{"compound": "cesium hexafluoroosmate(V)", "space_group": "R-3", "method": "DFT-r2SCAN", "energy above the convex hull [meV/atom]": 0.0, "cohesive energy (E_coh) [eV/atom]": 4.19, "calculated density [g cm⁻³]": 5.10, "E_form (SOC) [eV/atom]": -2.433}
{"compound": "Sn3P4O14", "space_group": "P21/c", "method": "DFT-r2SCAN", "energy above the convex hull [meV/atom]": 34, "cohesive energy (E_coh) [eV/atom]": 5.12, "calculated density [g cm⁻³]": 3.85, "E_form (SOC) [eV/atom]": -2.107}
{"compound": "PuRb2I4Cl2", "space_group": "C2/m", "method": "r2SCAN+U", "energy above the convex hull [meV/atom]": 69, "calculated density [g cm⁻³]": 4.50}
{"compound": "C14H15BrN2O", "space_group": "P21", "method": "r2SCAN+rVV10", "energy above the convex hull [meV/atom]": 293, "cohesive energy (E_coh) [eV/atom]": 4.77, "calculated density [g cm⁻³]": 1.58}
{"compound": "Rb2Cs2Sb2O5", "space_group": "Cm", "method": "r2SCAN+rVV10", "energy above the convex hull [meV/atom]": 14, "cohesive energy (E_coh) [eV/atom]": 3.78, "calculated density [g cm⁻³]": 4.64, "E_form (SOC) [eV/atom]": -1.680}
{"compound": "VInCaF6", "space_group": "P312", "method": "r2SCAN+U", "energy above the convex hull [meV/atom]": 83, "calculated density [g cm⁻³]": 3.33}
{"compound": "HgCaI4", "space_group": "P2/m", "method": "r2SCAN+rVV10", "energy above the convex hull [meV/atom]": 35, "cohesive energy (E_coh) [eV/atom]": 2.52, "calculated density [g cm⁻³]": 5.43, "E_form (SOC) [eV/atom]": -1.042}
{"compound": "C19H13ClO2", "space_group": "P21", "method": "r2SCAN+rVV10", "energy above the convex hull [meV/atom]": 237, "cohesive energy (E_coh) [eV/atom]": 5.32, "calculated density [g cm⁻³]": 1.51}
{"compound": "CuSrRbF6", "space_group": "Imma", "method": "DFT-r2SCAN", "energy above the convex hull [meV/atom]": 21, "cohesive energy (E_coh) [eV/atom]": 4.16, "calculated density [g cm⁻³]": 4.00}
{"compound": "Ga3PSe3", "space_group": "Pmn21", "method": "DFT-r2SCAN", "energy above the convex hull [meV/atom]": 6, "cohesive energy (E_coh) [eV/atom]": 3.43, "calculated density [g cm⁻³]": 4.77}
{"compound": "C16H12Cl3NO4", "space_group": "P1", "method": "r2SCAN+rVV10", "energy above the convex hull [meV/atom]": 351, "cohesive energy (E_coh) [eV/atom]": 4.95, "calculated density [g cm⁻³]": 1.61}
{"compound": "Cs2NaSe2", "space_group": "C2/m", "method": "r2SCAN+rVV10", "energy above the convex hull [meV/atom]": 69, "cohesive energy (E_coh) [eV/atom]": 2.82, "calculated density [g cm⁻³]": 4.06}